Computed values

fluorite TbO₂ (Fm3̄m), valence configuration includes 4f by BLYP → Tb spin moment 6.19 μ_B [experiment: ordered moment 6.25 μB (for Tb)]